Simulation summary

Q: What does PBEsol give for CaPbGeO4 (Pnma, No. 62)?
A: The total magnetization is 0.00 μB per formula unit.

Q: What does r²SCAN+U+rVV10 give for Ag2CuCoO4 (P2/m)?
A: The total magnetization is 0.00 μB per formula unit.